DFT results

formula; space group; system; theory; remark; surface energy [J m⁻²]
Nd₆Fe₂Ga(110) surface; Immm; -; DFT-r2SCAN; -; 0.9
Li₄Al₈Nb₃VN₁₆(103) surface; P2₁; -; DFT-r2SCAN; -; 1.9
Zr₆ZnGa(110) surface; Pm3̄; -; DFT-r2SCAN; -; 2.0
ordered Ta₀.₅Nb₀.₅Ge₂(100) surface; C2/m; 8.5 Å film; r2SCAN+SOC; doubtful: it includes the strain energy of another functional's geometry; 1.3
VCoB₃(111) surface; Cmcm; no spin; DFT-r2SCAN; -; 2.6
MgHf₂O₅(001) surface; Cmcm; terminated by a half-occupied layer of MgO, with O beneath; DFT-r2SCAN; -; 1.2
NaTlBr₄(011) surface; P2₁/c; -; r2SCAN+rVV10; -; 0.1
Zr2S; P-3m1; (11-20) surface, 14.1 Å film; HISS; doubtful: it includes the strain energy of another functional's geometry; 1.9
LaAg₂Sn(101̄0) surface; P6₃/mmc; 12.4 Å film; r2SCAN+SOC; doubtful: it includes the strain energy of another functional's geometry; 1.0
aragonite-type lanthanum borate(211) surface; -; -; DFT-r2SCAN; -; 0.9
BaIr₄Si₄(001) surface; I4/m; 4.1 Å film; SevenNet-l3i5 (machine-learned potential); -; 1.2
Ca4S3; I-43d; (211) surface; r2SCAN+rVV10; -; 0.4